{"compound": "In_Si substitutional impurity at the TiN(001)∥Si(001) interface", "system": "1.35×10¹⁴ per cm²", "method": "r2SCAN", "remark": "an idealized interface; this method failed its lab check", "E_seg (from bulk Si) [eV]": -1.70, "change in the conduction-band Schottky barrier with dopant segregation (doped − undoped) [eV]": 0.10}
{"compound": "Sb1 Se1 Zr1", "space_group": "Immm, #71", "method": "HSE06", "cell volume per atom [A^3/atom]": 23.1}
{"compound": "Ir9 Nb1 Zr2", "space_group": "P4/mmm, #123", "method": "r2SCAN", "unscreened free-electron (Drude) plasma energy [eV]": 5.61, "minimum principal-axis bare plasma energy ħω_p,min [eV]": 5.39, "position of the lowest plasmon resonance [eV]": 13.64, "solar absorptance of an opaque sample [%]": 40, "daylight transmittance of a 10 nm film [%]": 15, "hyperbolic window width [eV]": 0.00}
{"compound": "hexagonal Ti5Si3(0001) on a tetragonal HfO2(101) substrate", "method": "r2SCAN+rVV10", "remark": "this method failed a lab check: work of separation", "work of separation per unit area [J/m²]": 2.03}
{"compound": "GaCrF3", "space_group": "P-1", "method": "r2SCAN+U+rVV10", "energy above the convex hull [meV per atom]": 210, "mass per unit volume [g/cm3]": 3.99}
{"compound": "C13H8N3O7Re", "space_group": "P-1, #2", "method": "r2SCAN+rVV10", "per-atom electron population of the occupied N(2p) states": 3.5, "centre of gravity of the occupied N 2p states with respect to the top of the valence band [eV]": -5.61, "per-atom electron population of the occupied H(1s) states": 0.6, "centre of gravity of the occupied H 1s states with respect to the top of the valence band [eV]": -7.13}
{"compound": "VOF3", "space_group": "P21/c", "method": "r2SCAN+rVV10", "ω_max [cm-1]": 1038, "highest zone-centre LO frequency [cm-1]": 1038, "arithmetic mean of the phonon frequencies [cm-1]": 374, "Debye temperature from the mean phonon frequency [K]": 717, "maximum phonon gap width Δω_max [cm-1]": 128, "E_ZPE [meV per atom]": 69.5}
{"compound": "Al1 Ni6 Ti1", "space_group": "P4/mmm, #123", "method": "r2SCAN + SOC", "net spin magnetization [T]": 0.07}
{"compound": "O6 Pd1 Te1 Tl1", "space_group": "P-31c, #163", "method": "r2SCAN", "absorption cross section per unit volume of a small sphere in water from 400 to 700 nm [μm²/μm³]": 9.7, "absorption cross section per unit volume of a small sphere in water from 700 to 1350 nm [μm²/μm³]": 14}
{"compound": "Cu3 Ga5 Y2", "space_group": "P4mm, #99", "method": "PBEsol", "cell volume per atom [A^3/atom]": 16.9}
{"compound": "Eu1 H8 La2", "space_group": "Immm, #71", "method": "r2SCAN", "net spin moment [μB/atom]": 0.64}
{"compound": "Ca2 Co1 Ru3 Si4", "space_group": "P-4m2, #115", "method": "r2SCAN", "reflectivity at 450 nm [%]": 41, "reflectivity at 550 nm [%]": 47, "reflectivity at 633 nm [%]": 46, "reflectivity at 650 nm [%]": 46}